GaAl2Sb2As [I-4m2, No. 119]; r2SCAN; volume of the unit cell: 323.1 Å³; number of atoms in the cell: 12; volume per atom: 26.92 Å³